* BaSrAlTaO6 (space group F-43m): PBEsol (remark: doubtful: the cell and its end members may not have kept one structure) energy of mixing from Sr2AlTaO6 and Ba2AlTaO6 in the Fm-3m structure 8.134 meV/atom